Calculated properties

B10Cs2K2O17 (space group C2/c) | r2SCAN meta-GGA | compression modulus: 34 GPa
K2Pt (space group Fm-3m), mobile holes (h⁺) | HSE06+SOC (remark: The holes are so heavy that they may hop rather than move in bands, which the calculation assumes) | max. power factor/τ (T = 300 K): 10 ×10¹⁰ W/(m K² s) | max. power factor/τ (T = 600 K): 8.8 ×10¹⁰ W/(m K² s) | max. power factor/τ (T = 900 K): 7.5 ×10¹⁰ W/(m K² s)